Simulation summary

ZnPd2Sc in Fm-3m was studied in DFT-r2SCAN, where its Sc 3d orbital occupancy per atom equals 1.8, its Sc 3d-band center vs. EF (occupied states) equals -2.77 eV, its Pd 4d orbital occupancy per atom equals 9.4, its Pd 4d-band center vs. EF (occupied states) equals -3.50 eV, its Zn 3d orbital occupancy per atom equals 10 and its Zn 3d-band center vs. EF (occupied states) equals -7.31 eV. BaSe2O5 in P21/c was studied in DFT-r2SCAN, where its Ba 5p orbital occupancy per atom equals 6.0, its normalized first moment of the occupied Ba 5p projected density of states about the VBM equals -10.39 eV, its Se 4p orbital occupancy per atom equals 2.1, its normalized first moment of the occupied Se 4p projected density of states about the VBM equals -4.68 eV, its O 2p orbital occupancy per atom equals 4.9 and its normalized first moment of the occupied O 2p projected density of states about the VBM equals -2.49 eV. Within r2SCAN+rVV10, CuNiSr2Sb2 in P-6m2 is found to have a Sb 5p orbital occupancy per atom of 4.5 and a Sb 5p-band center vs. EF (occupied states) of -2.51 eV. ZnK2Rb2As2 in R-3m was studied in r2SCAN+rVV10, where its As 4s orbital occupancy per atom equals 1.8, its normalized first moment of the occupied As 4s projected density of states about the VBM equals -9.27 eV, its As 4p orbital occupancy per atom equals 4.7 and its normalized first moment of the occupied As 4p projected density of states about the VBM equals -0.80 eV. Within DFT-r2SCAN, PtTi2Ge2 in C2/m is found to have a Ge 4p orbital occupancy per atom of 3.1 and a Ge 4p-band center vs. EF (occupied states) of -4.04 eV. Within r2SCAN+U, Cu2Tl2KF7 in I4/mmm is found to have a Cu 3d orbital occupancy per atom of 9.1, a normalized first moment of the occupied Cu 3d projected density of states about the VBM of -3.58 eV, a F 2p orbital occupancy per atom of 5.7 and a normalized first moment of the occupied F 2p projected density of states about the VBM of -3.41 eV. C16H12Cl2O2S in P-1 was studied in r2SCAN+rVV10, where its C 2p orbital occupancy per atom equals 2.8, its normalized first moment of the occupied C 2p projected density of states about the VBM equals -5.10 eV, its H 1s orbital occupancy per atom equals 0.7, its normalized first moment of the occupied H 1s projected density of states about the VBM equals -5.77 eV, its O 2p orbital occupancy per atom equals 4.5 and its normalized first moment of the occupied O 2p projected density of states about the VBM equals -4.22 eV. Within DFT-r2SCAN, Y3Pt7Ge2 in Cmmm is found to have a Ge 4p orbital occupancy per atom of 2.9 and a Ge 4p-band center vs. EF (occupied states) of -4.52 eV. Within DFT-r2SCAN, BaNiIn3 in I4mm is found to have a Ba 5p orbital occupancy per atom of 5.9, a Ba 5p-band center vs. EF (occupied states) of -13.50 eV, a Ni 3d orbital occupancy per atom of 9.0, a Ni 3d-band center vs. EF (occupied states) of -1.35 eV, an In 5s orbital occupancy per atom of 1.3 and an In 5s-band center vs. EF (occupied states) of -5.19 eV. GdNaS2 in R-3m was studied in DFT-r2SCAN, where its Gd 5d orbital occupancy per atom equals 1.8, its Gd 4f orbital occupancy per atom equals 7.1, its normalized first moment of the occupied Gd 4f projected density of states about the VBM equals -3.75 eV, its S 3p orbital occupancy per atom equals 4.9 and its normalized first moment of the occupied S 3p projected density of states about the VBM equals -1.42 eV. Within DFT-r2SCAN, Sc6Ge2PTe3 in C2/m is found to have a P 3p orbital occupancy per atom of 4.2, a P 3p-band center vs. EF (occupied states) of -3.31 eV, a Te 5s orbital occupancy per atom of 1.7, a Te 5s-band center vs. EF (occupied states) of -12.20 eV, a Te 5p orbital occupancy per atom of 4.7 and a Te 5p-band center vs. EF (occupied states) of -3.81 eV. Hf2Pr2O5S2 in I4/mmm was studied in DFT-r2SCAN, where its Pr 5d orbital occupancy per atom equals 1.5, its normalized first moment of the occupied Pr 5d projected density of states about the VBM equals -3.11 eV, its Hf 5d orbital occupancy per atom equals 1.7, its normalized first moment of the occupied Hf 5d projected density of states about the VBM equals -4.22 eV, its O 2p orbital occupancy per atom equals 4.9 and its normalized first moment of the occupied O 2p projected density of states about the VBM equals -3.41 eV. Within DFT-r2SCAN, Ru2Mg3 in P4132 is found to have a Ru 4d orbital occupancy per atom of 7.7 and a Ru 4d-band center vs. EF (occupied states) of -2.77 eV. PaIn3Ba2Te6 in C2/m was studied in r2SCAN+rVV10, where its Pa 5f orbital occupancy per atom equals 1.7, its normalized first moment of the occupied Pa 5f projected density of states about the VBM equals -1.18 eV, its Te 5s orbital occupancy per atom equals 1.7, its normalized first moment of the occupied Te 5s projected density of states about the VBM equals -10.62 eV, its Te 5p orbital occupancy per atom equals 4.6 and its normalized first moment of the occupied Te 5p projected density of states about the VBM equals -2.19 eV. Within r2SCAN+rVV10, BiInSr2N in P4/mmm is found to have an In 5s orbital occupancy per atom of 1.4, an In 5s-band center vs. EF (occupied states) of -5.08 eV, an In 5p orbital occupancy per atom of 1.5, an In 5p-band center vs. EF (occupied states) of -2.86 eV, a Bi 6s orbital occupancy per atom of 1.8 and a Bi 6s-band center vs. EF (occupied states) of -10.58 eV. Within r2SCAN+rVV10, RuY5Sb2 in Pnma is found to have an Y 4d orbital occupancy per atom of 2.1, an Y 4d-band center vs. EF (occupied states) of -2.00 eV, a Ru 4d orbital occupancy per atom of 7.5, a Ru 4d-band center vs. EF (occupied states) of -2.05 eV, a Sb 5s orbital occupancy per atom of 1.5 and a Sb 5s-band center vs. EF (occupied states) of -9.89 eV.